tetragonal TaRh (space group P4/mmm); PBEsol+DMFT; electronic heat capacity coefficient γ 3.526 mJ/(mol K²)
Z phase (TaCrN), (001) in-plane biaxial strain of +1.5%, no out-of-plane cell relaxation; PBEsol+DMFT; electronic heat capacity coefficient γ 2.928 mJ/(mol K²)